First-principles data

We ran r²SCAN on Mg2HfTi2CN4 in R3m and found that its conventional cell volume (hexagonal axes, Z = 3) is 312.0 Å³ and its volume per atom is 10.40 Å³.
We ran HSE06 on Y3MoO6 in R-3 and found that its conventional cell volume (hexagonal axes) is 842.1 Å³ and its number of formula units Z is 6.
We ran r2SCAN+U on CrTh(PO4)2 in P-1 and found that its conventional cell volume (24 atoms) is 281.5 Å³.
We ran HSE06 on Ba5Se4Te in Immm and found that its conventional cell volume is 758.9 Å³, its number of formula units Z is 2 and its volume per atom is 37.95 Å³.
We ran GGA-PBEsol on W3B2 in Cmmm and found that its conventional cell volume (10 atoms) is 113.7 Å³ and its volume per atom is 11.37 Å³.
We ran r2SCAN+D4 on triclinic (NHS4Cl2)(Cl2) in P1, triclinic and found that its conventional cell volume (Z = 1) is 254.5 Å³ and its volume per atom is 25.45 Å³.
We ran rVV10 on C4H10Cl2N10Zn in C2/c and found that its conventional cell volume (108 atoms) is 1166 Å³ and its volume per atom is 10.80 Å³.
We ran Stillinger-Weber (force field) on orthorhombic Cd3HgSe2Te2 in Amm2, orthorhombic and found that its conventional cell volume is 492.0 Å³, its number of formula units Z is 2 and its volume per atom is 30.75 Å³.